{"formula": "Eu2ZnIn3", "sg": "Cm", "xc": "r2SCAN meta-GGA", "unit cell volume [Å³]": 319.1, "number of formula units Z": 2, "volume per atom [Å³]": 26.59}
{"formula": "trigonal Pt2AgGa2", "sg": "P-3m1", "xc": "r2SCAN-L", "volume of the conventional unit cell [Å³]": 87.67, "number of formula units Z": 1}
{"formula": "tetragonal ordered Hf0.5Ti0.5O2", "sg": "P4/mmm", "xc": "PBEsol+U", "unit-cell volume [Å³]": 59.89, "number of atoms in the cell": 6}
{"formula": "A15 trichromium silicide", "xc": "DFT (PBEsol)", "volume of the unit cell (8 atoms) [Å³]": 89.04, "volume per atom [Å³]": 11.13}
{"formula": "Ruddlesden-Popper Ba2PbO4", "sg": "I4/mmm", "xc": "vdW-DF-C09", "conventional cell volume [Å³]": 250.6, "number of formula units Z": 2, "volume per atom [Å³]": 17.90}
{"formula": "orthorhombic HgSTe4", "sg": "Pmmn", "xc": "MACE-MPA-0 (machine-learned potential)", "unit-cell volume (12 atoms) [Å³]": 379.4}
{"formula": "MoSi2-type FeAl2", "sg": "I4/mmm", "xc": "PET-OMat-S (machine-learned potential)", "volume of the conventional unit cell (6 atoms) [Å³]": 76.53, "volume per atom [Å³]": 12.75}
{"formula": "hexagonal Cd3PAs", "sg": "P-6m2", "xc": "PBE+D3", "unit cell volume (Z = 1) [Å³]": 129.6, "volume per atom [Å³]": 25.91}
{"formula": "rhombohedral Ba2Ni3Si3P6", "sg": "R32", "xc": "r2SCAN meta-GGA", "unit cell volume (hexagonal axes) [Å³]": 784.1, "number of formula units Z": 3}
{"formula": "orthorhombic Sr2Bi2O5", "sg": "Pnma", "xc": "r2SCAN0", "unit cell volume (36 atoms) [Å³]": 673.9}
{"formula": "cubic La3YO", "sg": "Pm-3m", "xc": "DFT-LDA", "unit-cell volume [Å³]": 131.7, "number of formula units Z": 1}
{"formula": "tetragonal Ba3Dy2O5Cl2", "sg": "I4/mmm", "xc": "r2SCAN meta-GGA", "unit cell volume [Å³]": 487.4, "number of atoms in the cell": 24, "volume per atom [Å³]": 20.31}
{"formula": "Ni27AlSi26", "sg": "Pm-3m", "xc": "r2SCAN meta-GGA", "volume of the conventional unit cell [Å³]": 591.8, "number of formula units Z": 1, "volume per atom [Å³]": 10.96}
{"formula": "BaLaZn4", "sg": "P6/mmm", "xc": "MACE-MPA-0 (machine-learned potential)", "volume of the conventional unit cell (6 atoms) [Å³]": 157.7}
{"formula": "tetragonal BeHg4Te5", "sg": "I-4", "xc": "r2SCANh", "cell volume V (20 atoms) [Å³]": 640.9, "volume per atom [Å³]": 32.04}
{"formula": "monoclinic Y3Se2S2", "sg": "C2/m", "xc": "r2SCAN meta-GGA", "conventional cell volume (Z = 2) [Å³]": 374.8}